Simulation summary

* monoclinic Ba₂SrMgSe₄ in P2/m, #10: DFT-HSE06 theoretical electronic band gap 2.7 eV
* (001)-oriented monoclinic La₂Rh₂Zn surface in C2/c, #15, slab thickness = 11.5 Å: HISS theoretical electronic band gap 0.0 eV
* rhombohedral C₁₂H₂₄B₂F₈Na₅NdO₂₁ in R32, #155: DFT-HSE06 (remark: 4f levels left out) theoretical electronic band gap 7.0 eV
* tetragonal gallium niobate (GaNbO₄) in I4̄, #82, same cell size and shape as GaVO₄: mBEEF theoretical electronic band gap 5.2 eV
* orthorhombic AuAsTe in Pca2₁, #29, ultrathin sheet, number of layers: 2: HISS theoretical electronic band gap 1.0 eV
* cubic RaSrHfSnO₆ in F4̄3m, #216: DFT-HSE06 theoretical electronic band gap 5.6 eV
* trigonal TiSnPtSe₆ in P3m1, #156, +3.6% biaxial strain in (0001), no Poisson relaxation: HSE06+D3(BJ) (remark: doubtful: the gap is so narrow that the bands may be crossed or inverted) theoretical electronic band gap 0.1 eV
* tetragonal SrMg₂H₆ in P4/mmm, #123: DFT-HSE06 theoretical electronic band gap 3.8 eV
* orthorhombic Ho₃Cu₄Ge₄ in Immm, #71: DFT-r2SCAN (remark: 4f levels left out) theoretical electronic band gap 0.0 eV
* hexagonal RbY₂InS₄ in P6̄m2, #187, (112̄0)-plane biaxial strain: +2%: optB88-vdW theoretical electronic band gap 1.8 eV
* orthorhombic La₄Ni₃Ir in Pmm2, #25: DFT-r2SCAN theoretical electronic band gap 0.0 eV
* tetragonal Ta₂VRu in P4/mmm, #123: DFT-r2SCAN theoretical electronic band gap 0.0 eV